Crystal	Space group	Theory	Result
BiGaSe$_{2}$ (bismuth gallium selenide)	R$\bar{3}$m, rhombohedral	r2SCAN+D4	cell volume V (hexagonal axes) 310.1 Å³; number of formula units Z 3
LuCo$_{2}$Si$_{2}$ (lutetium cobalt silicide)	Pbcm, orthorhombic	r2SCAN	cell volume V (20 atoms) 269.4 Å³
LaY$_{3}$O$_{6}$ (lanthanum yttrium oxide)	R3, rhombohedral	PBEsol	unit cell volume (hexagonal axes, Z = 3) 446.6 Å³
C$_{2}$CdO$_{6}$Zn	R$\bar{3}$, rhombohedral	PBEsol	cell volume (hexagonal axes) 310.8 Å³; number of formula units Z 3; volume per atom 10.36 Å³
CoCu$_{2}$GeSe$_{4}$	I$\bar{4}$, tetragonal	r2SCAN	cell volume V (16 atoms) 340.6 Å³
cesium hexafluororhenate(IV)	P$\bar{3}$m1, trigonal	r2SCAN+rVV10	conventional cell volume (Z = 1) 163.8 Å³; volume per atom 18.20 Å³
SrSe4	C2/c	PBEsol	cell volume V (20 atoms) 506.8 Å³; volume per atom 25.34 Å³
ZrNbRuC (zirconium niobium ruthenium carbide)	P$\bar{6}$m2, hexagonal	r2SCAN	volume of the unit cell (8 atoms) 116.9 Å³
ruthenium(IV) oxide	P4$_{2}$/mnm, tetragonal	r2SCAN	unit cell volume 62.35 Å³; number of formula units Z 2
MgBe$_{2}$H$_{6}$ (magnesium beryllium hydride)	C2/m, monoclinic	r2SCANh	unit cell volume (Z = 2) 175.7 Å³
MgZr$_{3}$N$_{4}$ (magnesium zirconium nitride)	I4/mmm, tetragonal	MACE-MPA-0 (machine-learned potential)	unit cell volume 188.9 Å³; number of atoms in the cell 16; volume per atom 11.80 Å³
intermetallic Ag$_{2}$Pt$_{2}$Ga	Immm, orthorhombic	PBEsol	conventional cell volume (Z = 2) 169.4 Å³; volume per atom 16.94 Å³